First-principles data

CaCd2O3 (P-3m1) by r2SCAN meta-GGA -> unit cell volume (6 atoms) 79.32 Å³, volume per atom 13.22 Å³
V2Au (C2/m, No. 12) by HISS -> conventional cell volume 172.8 Å³, number of formula units Z 4, volume per atom 14.40 Å³
Pb3HgS2Se2 (R3m, No. 160) by DFT (PBEsol) -> unit cell volume (hexagonal axes) 613.7 Å³, number of atoms in the cell 24
Ag5Al3 (C2/m, No. 12) by r2SCAN meta-GGA -> volume of the conventional unit cell (16 atoms) 263.5 Å³, volume per atom 16.47 Å³
SrRh2 (P63/mmc) by r2SCAN meta-GGA -> cell volume (Z = 4) 227.4 Å³
KGdTeSe (R3m) by r2SCAN+rVV10 -> unit cell volume (hexagonal axes, Z = 3) 386.0 Å³
Zn2SnSe4 (I-4) by r2SCAN meta-GGA -> unit cell volume 359.0 Å³, number of atoms in the cell 14
CaYAgGa (F-43m, No. 216) by DFT (PBEsol) -> unit cell volume (16 atoms) 367.8 Å³, volume per atom 22.99 Å³